First-principles data

cubic SrVO3 in Pm-3m by r2SCAN → net magnetic moment μ 0.2 μ_B/atom
gamma-MnSe by r2SCAN → net magnetic moment μ 0.0 μ_B/atom
K2MnI4 in P21/m by r²SCAN+U+rVV10 → net magnetic moment μ 0.0 μ_B/atom
In2La9Sn in P4/mmm by r2SCAN → net magnetic moment μ 0.2 μ_B/atom
CoRh2 in C2/m, +1.5% uniaxial strain parallel to [010] by PBEsol (remark: doubtful) → net magnetic moment μ 0.8 μ_B/atom
FeO4P in Pbca by r²SCAN+U → net magnetic moment μ 0.0 μ_B/atom
CeNiRbS3 in Cmcm by r²SCAN+rVV10 → net magnetic moment μ 0.0 μ_B/atom
MgCd3Sb2As6 in P1 by r²SCAN+rVV10 → net magnetic moment μ 0.0 μ_B/atom
Ca4CdCuO6 in C2/m by v2-sregTM → net magnetic moment μ 0.1 μ_B/atom
B2MgO6Si in R-3 by r²SCAN+U → net magnetic moment μ 0.0 μ_B/atom
Cu7Ni in Fm-3m, at the lattice parameters of PdCu7 by AM05 → net magnetic moment μ 0.0 μ_B/atom
IrLaSi3 in I4mm by r2SCAN → net magnetic moment μ 0.0 μ_B/atom
C2Hf3In2V in P3m1 by r2SCAN → net magnetic moment μ 0.0 μ_B/atom
V4O7F5 in P1 by r²SCAN+U → net magnetic moment μ 0.0 μ_B/atom
EuLa2O2 in I4/mmm by r2SCAN → net magnetic moment μ 0.0 μ_B/atom
Al3Ir2Mn in P4/mmm by r2SCAN → net magnetic moment μ 0.0 μ_B/atom